DFT results

* CsNaSnF₆ (#156): SevenNet-l3i5 (machine-learned potential) cell volume (Z = 1) 168.9 Å³
* Au4In3GaO8 (P-3m1): PET-MAD-S 1.6 (machine-learned potential) cell volume 225.1 Å³, number of formula units Z 1, volume per atom 14.07 Å³
* Ta4Pt3Se6S8 (P-3): r2SCAN meta-GGA cell volume (42 atoms) 913.9 Å³, volume per atom 21.76 Å³
* LuMg₂NbN₄ (#15): r2SCAN meta-GGA cell volume (Z = 4) 361.0 Å³
* Ba₂TiSnO₆ (#123): GGA-PBEsol cell volume 133.3 Å³, number of formula units Z 1
* C₁₆H₄Br₄N₄ (#2): rVV10 cell volume (Z = 1) 373.5 Å³
* BeAlGaO4 (P21/m): DFT-LDA cell volume 147.2 Å³, number of formula units Z 2
* LiAlSe₂ (#19): r2SCAN meta-GGA cell volume 383.0 Å³, number of atoms in the cell 16, volume per atom 23.94 Å³
* Sc3InN4 (Pm-3m): WC cell volume 93.34 Å³, number of atoms in the cell 8, volume per atom 11.67 Å³
* InBrF₂ (#141): r2SCAN+rVV10 cell volume 794.6 Å³, number of atoms in the cell 32, volume per atom 24.83 Å³
* Ga₅AsSb₄ (#82): GGA-PBEsol cell volume 544.9 Å³, number of formula units Z 2
* Er₃NiSi₃ (#12): r2SCAN meta-GGA cell volume (28 atoms) 531.2 Å³, volume per atom 18.97 Å³